compound, space group, system, theory, remark, result
ordered Mg0.4Cd0.2Zn0.4Te, "I-4m2, #119", Co on the Mg site (CoMg), HSE06, -, acceptor ionization energy (0/−) 1.86 eV; acceptor level (0/−) below E_c 0.47 eV
BaLa2ZnO5, I4/mcm, Ba vacancy, HSE06, -, transition level (0/2−) above E_v 0.49 eV; transition level (0/2−) below E_c 4.16 eV
LiN3Si2, "Cmc2_1, #36", "vacant N site (VN), site at 0 0.23 0.57, multiplicity 4, Wyckoff letter a", HSE06, further charges may be stable, transition level (−/3−) above E_v 5.59 eV; transition level (−/3−) below E_c 0.91 eV
InGaN2, I-42d, Sn on In's site, r2SCAN with HSE06 band edges, -, donor level (+/0) above E_v 1.49 eV; donor ionization energy (+/0) 0.01 eV
N3NbSr2, "C2/c, #15", "antisite Nb on the Sr sublattice (NbSr), site (0.23, 0.12, 0.42), multiplicity 8, Wyckoff letter f", HSE06, -, triple donor level (3+/2+) above E_v 2.12 eV; triple donor level (3+/2+) below E_c 1.24 eV; double donor level (2+/+) above E_v 2.40 eV; double donor level (2+/+) below E_c 0.96 eV; donor level (+/0) above E_v 2.69 eV; donor ionization energy (+/0) 0.67 eV
Bi4(P2Se6)3, P-1, interstitial H, r2SCAN+rVV10 with HSE06 band edges, -, transition level (+/−) above E_v 1.39 eV; transition level (+/−) below E_c 0.65 eV
CaSc2O4, Fd-3m, interstitial O, r2SCAN with HSE06 band edges, further charges may be stable, donor level (+/0) above E_v 0.85 eV; donor ionization energy (+/0) 4.72 eV
BeSnAsP, I212121, Tb on Sn's site, HSE06, 4f levels left out, acceptor ionization energy (0/−) 0.03 eV; acceptor level (0/−) below E_c 1.35 eV
HgCd2Se2S, Cmc21, interstitial H, r2SCAN+rVV10 with HSE06 band edges, -, donor level (+/0) above E_v 1.19 eV; donor ionization energy (+/0) 0.01 eV
InSbSe, "Cm, #8", "Br on the Se site (BrSe), site at 0.89 0 0.22, multiplicity 2, Wyckoff letter a", DD-RSH-CAM, -, transition level (+/−) above E_v 1.57 eV; transition level (+/−) below E_c 0.20 eV
β-N4Si3, -, complex of Al on the Si site and a vacant N site (AlSi–VN), r2SCAN, -, transition level (2+/0) above E_v 0.29 eV; acceptor ionization energy (0/−) 2.91 eV; double acceptor level (−/2−) above E_v 3.40 eV
Ba5N6Si2, "P2_12_12_1, #19", "Al on the Si site (AlSi), site at 0.19 0.38 0.15, multiplicity 4, Wyckoff letter a", r2SCAN with HSE06 band edges, -, acceptor ionization energy (0/−) 0.70 eV; acceptor level (0/−) below E_c 1.77 eV
Ca2Ge7O16, "P-4b2, #117", "vacant Ge site (VGe), Wyckoff 2d, x = 0, y = 0.5, z = 0.5", r2SCAN with HSE06 band edges, further charges may be stable, double donor level (2+/+) above E_v 0.98 eV; double donor level (2+/+) below E_c 4.07 eV; donor level (+/0) above E_v 1.59 eV; donor ionization energy (+/0) 3.47 eV; transition level (0/2−) above E_v 3.06 eV; transition level (0/2−) below E_c 2.00 eV
BBa2BrO3, "P-3m1, #164", vacant O site (VO), DD-RSH-CAM, further charges may be stable, double donor level (2+/+) above E_v 4.30 eV; double donor level (2+/+) below E_c 2.58 eV; donor level (+/0) above E_v 4.83 eV; donor ionization energy (+/0) 2.05 eV
MgBe2Te3, Cc, Li on Mg's site, r2SCAN+rVV10 with HSE06 band edges, -, acceptor ionization energy (0/−) 0.09 eV; acceptor level (0/−) below E_c 2.67 eV
cubic Y2O3, Ia-3, Ca on Y's site next to Ca on Y's site, PBE0, -, transition level (0/2−) above E_v 1.51 eV